At the r2SCAN+rVV10 level, Ca1 Sn1 Sr2 Te4 in P2/m shows an effective mass of electrons of 0.40 m_e. According to HSE06 with spin-orbit coupling where it matters, at 300 K, tetragonal thallium indium ditelluride in I4/mcm has a m*_DOS,h (HSE06) of 0.50 m_e. At the rVV10 level, S8 Sn1 Ti2 Zr1 in P2/m ((001) biaxial strain, ε = +0.75%) shows a lowest optical phonon frequency at Γ (imaginary shown as negative) of -108.1 cm^-1. At the r2SCAN+rVV10 level, Sc2 Se1 Te2 in Cmc21 shows a ΔHf of -1.60 eV per atom. At the r2SCAN+rVV10 level, Cs2 Rb1 Ta1 Te4 in I-42m shows an electron effective mass in the ab plane of 0.81 m_e and an electron effective mass along the c axis of 1.1 m_e. At the r2SCAN+rVV10 level, L12 CrPt3 in Pm-3m shows a DOS near EF (about ±0.4 eV) of 1.079 states/eV per atom, a spin polarisation near the Fermi level of 50.89 % and a highest spin moment of any atom of 3.106 μ_B. Measurements on it find an ordered moment of 2.22 μB (for Cr, 300 K, ordered alloy). According to r2SCAN+U, Cr2 F8 Mn1 Zn1 in C2/m has an electron effective mass at 19° from [10−1] of 0.56 m_e, a me* along b of 0.58 m_e and an electron effective mass at 18° from [101] of 0.62 m_e. At the DFT-r2SCAN level, Cu1 Ga4 Pd1 in I4/mcm shows a N_4d(EF) of Pd in states/(eV·Pd atom) of 0.16, a N_3d(EF) of Cu in states/(eV·Cu atom) of 0.13, a N_4s(EF) of Ga in states/(eV·Ga atom) of 0.085 and a N_4p(EF) of Ga in states/(eV·Ga atom) of 0.35. According to DFT-r2SCAN, Au4 K1 Sn6 in Fddd has an unscreened intraband plasma energy of 3.64 eV, a minimum Drude plasma frequency over polarization directions of 2.28 eV, a lowest plasmon energy of 11.85 eV, a −Re(ε)/Im(ε) at a wavelength of 633 nm of 0.39, an opaque-surface solar absorptance α_sol of 33 % and a visible light transmittance of a 10 nm film of 21 %. According to DFT-r2SCAN, F3 Pd1 Tl1 in Pm-3m (remark: without LO-TO splitting) has a top zone-centre optical mode of 430 cm^-1. According to r2SCAN+rVV10, Ba1 Se3 Te1 in Pnma has a distance to the convex hull of 0.0 meV atom⁻¹, a cohesive energy per atom of 3.60 eV per atom, a theoretical density of 5.33 g/cm3 and a spin-orbit-corrected formation energy per atom of -1.028 eV per atom. According to r2SCAN+rVV10 with HSE06 band edges, a La monovacancy in Cu1 La3 Se7 Sn1 in P63 has a (2-/3-) level relative to the valence band maximum of 1.10 eV and a (2-/3-) level's depth below the conduction band minimum of 1.08 eV. According to DFT-PBEsol, LiSrAs in P4/nmm has a calculated lowest direct band-gap energy E_dir of 0.753 eV. At the r2SCAN with HSE06 band edges level, P on Ga's site in Ga3AlP4 in P-43m shows a full width at half maximum of the emission band at 300 K for electron capture at charge +2 of 0.28 eV. According to DFT-r2SCAN, Sr2MgNpS5 in Cmc21 has an electron effective mass along [100] of 3.1 m_e, an electron effective mass along the c axis of 26 m_e and a me* along b of 30 m_e. At the DFT-r2SCAN level, a Fe1 Ga7 Ni24(110) slab in Pm-3m shows a specific surface energy of 2.25 J m-2. According to r2SCAN+rVV10 shifted to the HSE06 gap, C6H6CdN10O2S in P-1 has a lowest photon energy with direct absorption coefficient α_dir ≥ 1 μm⁻¹ of 4.23 eV, a calculated onset–gap separation (E_onset − E_gap) of 0.02 eV, a lowest photon energy with direct absorption coefficient α_dir ≥ 10 μm⁻¹ of 5.13 eV, a direct absorption coefficient at 589 nm of 0.00 per μm and an ideal PCE at 0.5 μm absorber thickness (direct transitions only) of 0.0 %. According to optPBE-vdW, W2Ru3Ni in Cm (-2.4% biaxial strain in the (100) plane) has a DOS near EF (about ±0.2 eV) of 1.049 states/eV per atom, a strain energy per atom of 17.59 meV atom⁻¹ and a mean biaxial stress (tension positive) of -7.454 GPa. According to DFT-r2SCAN, Cu3 S3 Tb1 in R-3 has a G of 38 GPa and a Young's modulus E of 99 GPa. According to PET-MAD-S 1.6 (machine-learned potential), Cs1 Lu1 Se1 Te1 in R3m has a lowest optical phonon frequency at Γ (imaginary shown as negative) of 51.04 cm^-1, a lattice thermal conductivity at 300 K, averaged over x, y and z of 1.927 W m-1 K-1, a phonon thermal conductivity perpendicular to the c-axis at 300 K of 2.321 W m-1 K-1, a lattice thermal conductivity parallel to c (300 K) of 1.138 W m-1 K-1 and an isotropic average of the lattice thermal conductivity tensor at 300 K in the absence of isotopic disorder of 1.942 W m-1 K-1. At the r2SCAN+U level, As1 Co1 O6 Rh1 in P-31c (evaluated at temperature T = 300 K) shows a size of cubic forces relative to harmonic forces in per cent for classical thermal motion of 12, a percent of heat-carrying phonon scattering due to four-phonon processes of 4 and a 100 × κC/(κP + κC) of 2. According to r2SCAN+rVV10, a MoP(0001)/Na2O(111) junction, fit 2 has a d_min (film–substrate) of 2.84 Å and an interface dipole barrier of 2.50 eV. At the LDA (VWN) level, Sn2CuIn in P4/mmm (remark: doubtful) shows an average vF of 9.914 10⁵ m/s. According to r2SCAN+rVV10, nickel phosphorus trisulfide in R-3 (evaluated at temperature T = 600 K) has a median group velocity of heat-carrying phonons along the direction of lowest thermal conductivity of 2.2 km/s and a median τph (heat carriers, lowest-κ direction) of 22 ps.